First-principles data

Within sX-LDA, cubic Ca2C (No. 225) is found to have a calculated smallest valence-to-conduction band gap at the same k-point of 0.529 eV.

Within r2SCAN, cubic ZrCoCuIn (No. 216) is found to have a R(450 nm) of 41 %, a R(550 nm) of 45 %, a R(633 nm) of 46 % and a R(650 nm) of 46 %.

triclinic InSeCl7 (No. 1) (pressure: 3 GPa) was studied in r²SCAN+D3(BJ), where its calculated electronic band gap equals 3.09 eV.

Within r²SCAN with HSE06 band edges, a nitrogen-on-oxygen substitution in zircon (ZrSiO4) (defect formation energy minimized over growth conditions) is found to have a formation energy for EF in the middle of the band gap of 1.67 eV.

Within r2SCAN, tetragonal BaPdAuGe2 (No. 129) is found to have an interband part of Im ε(ω) at a photon energy of 0.5 eV of 69, an interband part of Im ε(ω) at a photon energy of 0.75 eV of 39, an interband part of Im ε(ω) at a photon energy of 1 eV of 26, an interband part of Im ε(ω) at a photon energy of 1.25 eV of 22, an interband part of Im ε(ω) at a photon energy of 1.5 eV of 22 and an interband part of Im ε(ω) at a photon energy of 2 eV of 13.

A phosphorus interstitial defect in ferroelectric orthorhombic zirconium(IV) oxide (defect formation energy minimized over growth conditions) was studied in r²SCAN with HSE06 band edges, where its E_f(q = -2, EF = E_VBM) equals 14.37 eV.

Within r2SCAN, tetragonal Ir2NiGa (No. 123) is found to have an average Bader charge of Ir of -0.63 e, an average Bader charge of Ni of 0.37 e and an average Bader charge of Ga of 0.89 e.

Within PBEsol, IrFe4Ru4 (I4/mmm) is found to have a mass per unit volume of 12.39 g/cm3, a mean NN distance of 2.573 Å, a unit-cell edge length a of 7.781 Å, a unit cell dimension c of 3.631 Å, an average distance between Ru and its 12 nearest neighbours of 2.588 Å and an average distance between Fe and its 12 nearest neighbours of 2.582 Å.

Hf5TiC2N4 (C2/m) (+1% biaxial strain in the (001) plane) was studied in PET-MAD-S 1.6 (machine-learned potential), where its volume equals 11.8 A^3/atom.

Within r²SCAN + spin-orbit coupling, tetragonal CoIr2 (No. 139) is found to have a Co orbital magnetic moment (spin quantization axis along c) of 0.078 Bohr magnetons and a Co orbital magnetic moment (spin quantization axis along a) of 0.092 Bohr magnetons.

trigonal ordered Hf0.25Zr0.75Zn2 (No. 156) was studied in r2SCAN, where its local magnetic moment on Hf equals 0.59 Bohr magnetons.

tetragonal Sr2PtGa10 (No. 139) was studied in r2SCAN, where its ρ × λ (worst axis) equals 38.5 ×10⁻¹⁶ Ω m².

Within r2SCAN, tetragonal Sc4AlGe7 (No. 119) is found to have a formation enthalpy of -0.56 eV atom⁻¹.

Within r²SCAN+rVV10, a neutral tungsten vacancy in monoclinic zinc tungsten oxide (No. 15) (W-rich conditions) is found to have a change in total magnetization of 0.0 Bohr magnetons.

Within HSE06, cubic Ta3Ir (No. 223) (at the lattice parameters of Mo3Ir) is found to have a near-Fermi-level density of states (DOS, window half-width ≈ 0.2 eV) of 0.205 states/eV per atom.

Electrons in the conduction band of hexagonal Ba3(BO3)As (No. 194) was studied in HSE06 + spin-orbit coupling, where its thermopower S with 1e+18 carriers/cm³ at 600 K equals -684 μV K⁻¹, its thermopower S with 1e+19 carriers/cm³ at 600 K equals -486 μV K⁻¹, its thermopower S with 1e+20 carriers/cm³ at 600 K equals -293 μV K⁻¹ and its thermopower S with 1e+21 carriers/cm³ at 600 K equals -133 μV K⁻¹.

Within r2SCAN, tetragonal Zr2CrCoIr2Al2 (No. 115) is found to have a formation enthalpy of -0.75 eV atom⁻¹.

Within r²SCAN+U, trigonal LiMnFeF6 (No. 150) is found to have a valence-band effective DOS at 300 K of 4e+20 cm^-3, an energy offset ΔE to the next same-spin valence band of 0.00 eV and a separation of the valence-band edges of the two spin channels of 1.98 eV.

Within PBEsol, monoclinic ordered Pb2CdTe0.5S0.5Se2 (No. 5) (under biaxial strain of +1.6% in the (100) plane) is found to have a volume of 27.2 A^3/atom.

Within HSE06+D3, orthorhombic LuScTe2BrCl (No. 25) (under biaxial strain of +3% in the (001) plane) is found to have a longest Lu bond length in the first coordination shell of 3.046 Å and a lattice strain perpendicular to the (001) planes of -1.302 %.

Within r²SCAN+rVV10, CdS(110) [F-43m] on ZrO2(110) [Fm-3m] is found to have a work of interfacial separation of 0.695 J m-2, a shortest interfacial contact distance of 2.23 Å and an interface dipole potential of 1.49 eV.

Within rev-vdW-DF2, Ti2TaGe (Fm-3m) (remark: doubtful: it includes the strain energy of another functional's geometry) is found to have a formation enthalpy of -0.24 eV atom⁻¹.

InMo3N5 (Cm) was studied in r2SCAN, where its largest local moment equals 0.34 Bohr magnetons, its saturation magnetic polarisation Js equals 0.00 T, its Fermi-level spin polarization magnitude equals 0.00 % and its energetic preference for ferromagnetism over the lowest-lying alternative ordering equals -6 meV per magnetic atom.

Within r²SCAN+rVV10, amorphous AlN (remark: a learned potential made the glass) is found to have a Cahill-Pohl lower limit to the thermal conductivity at 300 K of 1.6 W m-1 K-1, a Cahill–Pohl κ_min in the high-temperature limit of 2.4 W m-1 K-1, a P-wave velocity VP of 9.86 km/s and a transverse sound velocity of 5.71 km/s.